Computed values

B2 YIr was studied in LAK, where its unit-cell volume (2 atoms) equals 41.94 Å³ and its volume per atom equals 20.97 Å³. Within DFT (LDA), cubic B4AsP3 (P-43m) is found to have a unit-cell volume of 94.29 Å³ and a number of formula units Z of 1. Ti13Se12S14 (P-3m1) was studied in DFT (LDA), where its unit-cell volume equals 713.7 Å³ and its number of formula units Z equals 1. Within MACE-MPA-0+D3(BJ) (machine-learned potential), cubic ordered AlAs0.25P0.75 (P-43m) is found to have a unit-cell volume (8 atoms) of 165.8 Å³. Within DFT-PBE, SnGe2Se2Te (P3m1) is found to have a unit-cell volume of 161.2 Å³ and a number of atoms in the cell of 6. orthorhombic intermetallic Mg4La2PtCd (Amm2) was studied in DFT (LDA), where its unit-cell volume equals 375.2 Å³, its number of formula units Z equals 2 and its volume per atom equals 23.45 Å³. Within MACE-MPA-0 (machine-learned potential), tetragonal Ba2PbHf3O9 (barium lead hafnium oxide) (P4/mmm) is found to have a unit-cell volume (15 atoms) of 220.6 Å³. Within DFT-r2SCAN, CuAu-ordered InGaP2 (P-4m2) is found to have a unit-cell volume of 91.56 Å³ and a number of formula units Z of 1. rhombohedral Hf2GaN (hafnium gallium nitride) (R-3m) was studied in PET-OMat-S (machine-learned potential), where its unit-cell volume (hexagonal axes, Z = 3) equals 187.2 Å³. Within DFT-PBEsol, tetragonal CdZnSiGeAs4 (I-4) is found to have a unit-cell volume of 368.8 Å³, a number of formula units Z of 2 and a volume per atom of 23.05 Å³. Within r²SCAN+SOC, orthorhombic silicon (Cmcm) is found to have a unit-cell volume (4 atoms) of 59.93 Å³. trigonal GaAl2BAs4 (P3m1) was studied in r²SCAN-L, where its unit-cell volume equals 165.3 Å³, its number of formula units Z equals 1 and its volume per atom equals 20.66 Å³.